First-principles data

1. MoN2 (P63/mmc), +1.6% uniaxial strain along [1-100]: DFT (r2SCAN) volume 10 Å³/atom
2. defect chalcopyrite CdAl2Se4 (I-4): r²SCAN and r²SCAN+rVV10 highest polar longitudinal frequency 400 cm-1
3. monoclinic Hf₃AsN₃ (C2/m): DFT (r2SCAN) volume 16 Å³/atom
4. cubic francium silver aluminum chloride Fr₂AgAlCl₆ (Fm-3m): r²SCAN+rVV10 field gradient Vzz (Fr) 0.00 ×10²¹ V/m², field gradient Vzz (Ag) 0.00 ×10²¹ V/m², field gradient Vzz (Al) 0.00 ×10²¹ V/m², field gradient Vzz (Cl) 14.0 ×10²¹ V/m², field gradient's asymmetry (Cl) 0.00, quadrupole coupling size (Cl) 27.7 MHz
5. rhombohedral cadmium zinc selenide Cd₂Zn₃Se₅ (R3m): DFT (r2SCAN) calculated band gap 1.3 eV
6. triclinic BiSe₂Br₄ (P-1): r²SCAN+rVV10 mean Bader charge (Bi) 1.51 e, mean Bader charge (Se) 0.28 e, mean Bader charge (Br) -0.52 e
7. glauberite Na₂Ca(SO₄)₂: DFT (r2SCAN) elastic constant (C11) 80.1 GPa, elastic constant (C12) 40.7 GPa, elastic constant (C13) 21.8 GPa, elastic constant (C22) 95.7 GPa, elastic constant (C23) 42.0 GPa, elastic constant (C33) 75.6 GPa
8. monoclinic Na₂(OH)Cl (P2₁/m): DFT (r2SCAN) mean Bader charge (Na) 0.88 e, mean Bader charge (O) -1.40 e, mean Bader charge (H) 0.52 e, mean Bader charge (Cl) -0.88 e
9. rhombohedral Ta-Nb-Fe compound Ta₄Nb₂Fe₇ (R-3m): DFT (r2SCAN) volume 14 Å³/atom
10. monoclinic Pd-Cu compound PdCu₅ (C2/m): DFT (r2SCAN) elastic constant (C46) -0.3 GPa
11. monoclinic Zr-Ti-V compound ZrTi₂V₆ (C2/m), keeping the ZrTi₂Nb₆ lattice: HISS density of states within about 0.2 eV of the Fermi level 0.389 states/eV per atom
12. In3AlN4 (Cm), In vacancy, site 2a at 0.24 0 0.91: r²SCAN with HSE06 band edges (remark: further charges may be stable) unpaired electrons (charge +3) 0.00, unpaired electrons (charge +2) 1, unpaired electrons (charge +1) 0.00, unpaired electrons (charge 0) 1
13. orthorhombic Ca-Rh-Ga compound CaRhGa₄ (Cmcm): DFT (r2SCAN) unscreened plasma energy of free electrons 4.97 eV, least unscreened plasma energy over polarisations 4.20 eV, lowest plasmon 14.01 eV, plasmonic quality −ε1/ε2 at 633 nm 0.47, sunlight absorbed by an opaque piece 31 %, daylight through a 10 nm film 23 %
14. monoclinic potassium mercury gold selenide KHgAuSe₂ (P2/c): r²SCAN+rVV10 volume 28 Å³/atom
15. monoclinic strontium rhodium fluoride Sr₂RhF₇ (P2₁/c), (001) surface plane, Sr-terminated, with F, F and F beneath, from the bulk band edges: hybrid DFT (HSE06) surface ionization energy 6.6 eV
16. Li4NH (I41/a), electrons: r²SCAN with spin–orbit coupling Seebeck coefficient at 300 K (doping 1e+18 per cm³) -408 μV/K, Seebeck coefficient at 300 K (doping 1e+19 per cm³) -217 μV/K, Seebeck coefficient at 300 K (doping 1e+20 per cm³) -72 μV/K, Seebeck coefficient at 300 K (doping 1e+21 per cm³) -79 μV/K
17. interface between TiNi and β-Ga₂O₃ (100): r²SCAN with HSE06 band edges (remark: this method failed its lab check) electron barrier 0.00 eV, hole barrier 4.19 eV
18. hexagonal titanium niobium gallium carbide TiNbGaC (P-6m2): hybrid DFT (HSE06) energy of formation -0.8 eV/atom
19. tetragonal Mn-Co-Zn compound MnCo₂Zn (P4/mmm): DFT (r2SCAN) states at the Fermi level 1.05 per eV per atom
20. orthorhombic cobalt niobium oxide CoNb₂O₆ (Pbcn), (110) surface plane, O-terminated, with O and CoNb beneath, from the bulk band edges: hybrid DFT (HSE06) surface electron affinity 3.4 eV
21. rhombohedral Te (R-3): HSE06 with spin–orbit coupling undoped conductivity over relaxation time (600 K) 0.014 ×10¹⁸ per Ω m s, undoped conductivity over relaxation time (900 K) 0.34 ×10¹⁸ per Ω m s
22. Tl3CuO2 (P21/c): r²SCAN+U energy of formation -0.6 eV/atom
23. triclinic CuAuO(SeO₃) (P-1): r²SCAN+rVV10 energy of formation -0.6 eV/atom
24. rhombohedral silver vanadium fluoride Ag₇VF₁₂ (R-3): r²SCAN shifted to the HSE06 gap refractive index at long wavelengths 2.61, electronic permittivity 6.80, refractive index at 589 nm 1.41, birefringence at long wavelengths 0.643, birefringence at 589 nm 0.540, onset of direct absorption at 1 per μm 0.92 eV